Crystal & Space group & System & Functional & Remark & Result \\
\hline
C₂₄H₂₀FeN₁₀O₂ & P1̄ & - & hybrid DFT (HSE06) & - & computed lowest direct bandgap 1.91 eV \\
RbP₁₅ & P1̄ & - & r2SCAN+rVV10 & - & electron effective mass at 17° from [11̄0] 0.63 mₑ; electron effective mass at 18° from [111] 1.5 mₑ; electron effective mass at 15° from [111̄] 1.9 mₑ \\
WPt₂Zn & P4/mmm & - & DFT (r2SCAN) & - & density of states at the Fermi energy 0.48 per eV per atom \\
Ba₂WO₃F₄ & Cc & - & DFT (r2SCAN) & without LO-TO splitting & ω_max(Γ) 973 cm⁻¹ \\
Cs₃GaS₃ & C2/m & - & r2SCAN+rVV10 & - & 5p orbital population per Cs atom (occupied states) 5.9; mean energy of the filled cesium 5p states measured from the valence band edge -7.87 eV; 4s orbital population per Ga atom (occupied states) 1.0; mean energy of the filled gallium 4s states measured from the valence band edge -6.72 eV; 4p orbital population per Ga atom (occupied states) 1.8; 3p orbital population per S atom (occupied states) 5.0 \\
Ag₂Cu₇ & P3̄1m & - & PET-OMat-S (machine-learned potential) & - & C44 33.19 GPa; Poisson's ratio (Hill) 0.372; v_L (polycrystal) 4.322 km/s; polycrystalline shear wave velocity 1.951 km/s; elastic-constant Debye temperature T_D 276.9 K \\
SrGeAs₂ & C2/c & - & hybrid DFT (HSE06) & - & computed bandgap energy 1.10 eV \\
melt-quenched amorphous Al₀.₂₅Hf₀.₁₂₅O₀.₆₂₅ & - & Zn_Al, average over sites & hybrid DFT (HSE06) & this method failed its lab check; a learned potential made the glass & acceptor ionization energy (−/0) 1.09 eV; E_c − ε(−/0) 4.64 eV \\
Ag₂Cd(CO₃)₂ & R3̄ & - & hybrid DFT (HSE06) & - & computed bandgap energy 3.07 eV \\
Cu₆Zn₅Al & Cmmm & - & DFT (r2SCAN) & - & ħω_p (intraband, unscreened) 8.81 eV; smallest principal Drude plasma energy ħω_p 8.61 eV; lowest plasmon energy 2.22 eV; width of the transparency window above the plasmon 0.00 eV; quasi-static Q_LSPR (−ε_1/ε_2) at 633 nm 4.4; solar absorptivity of the opaque material 21 % \\
L21 Ni₂VGa & - & - & PBE+D3 & - & Ni spin magnetic moment m_s 0.00 μ_B; V spin magnetic moment m_s 0.00 μ_B \\
In₃Al₂P₃As₂ & Cm & - & vdW-DF3-opt2 & - & directionally averaged hole effective mass (harmonic mean) 0.180 mₑ \\